DFT results

We ran HSE06 on the (110) facet of cubic HfRhCuZn (F-43m) (8.7 Å slab) and found that its work function φ is 4.37 eV.

When the (100) facet of tetragonal Y2Pt2In (P4/mbm) (11.5 Å slab) is calculated with HSE06, the work function φ is 3.17 eV.

When the (001) facet of tetragonal Co4Pd3 (I4/mmm) is calculated with r²SCAN, the work function φ is 4.82 eV.

When the (10-11) facet of hexagonal CaNiAs (P-6m2) (outermost layer As, subsurface Ca) is calculated with r²SCAN, the work function φ is 4.02 eV.

When the (100) surface of Co3FeS4 (P-43m) (ending in half a plane of Co over 2 S) is calculated with r²SCAN, the work function φ is 5.08 eV.

We ran r²SCAN on the (010) facet of orthorhombic AgMgO2 (Cmmm) (outermost layer O, subsurface 2 Mg) and found that its work function φ is 5.08 eV.

When the (100) facet of tetragonal YTi2Ir2 (I4/mmm) (6.3 Å slab) is calculated with r²SCAN, the work function φ is 3.91 eV.

We ran r²SCAN on the (10-10) facet of hexagonal Ti10Sn3Sb3 (P-62m) and found that its work function φ is 4.44 eV.